First-principles data

At the DFT (PBEsol) level, BaEr2MnO5 (Immm) (remark: another spin order may be lower) shows a net moment per formula unit of 9.66 μB.
According to DFT (r2SCAN), Sr4Pd5PtP6 (No. 71) has a net moment per formula unit of 0.00 μB.
According to r2SCAN+rVV10, K3Pb4Cl12 (No. 204) has a net moment per formula unit of 0.00 μB.
According to AM05, ZrVBi (No. 139) (remark: other calculations of this phase find no net moment) has a net moment per formula unit of 0.52 μB.